Calculated properties

Cs2GeP2 (Ibam) by DFT (LDA) → volume of the conventional unit cell 635.4 Å³, number of atoms in the cell 20, volume per atom 31.77 Å³
FeCdSn2SbAs3 (Cm) by DFT-r2SCAN (remark: not the ground state) → volume of the conventional unit cell 450.0 Å³, number of atoms in the cell 16, volume per atom 28.12 Å³